Calculated properties

## In2AlP3 [No. 119]
derived from HSE06, and from the study of doping limits (r2SCAN, against HSE06's band edges) results
span between the two doping limits: 2.62 eV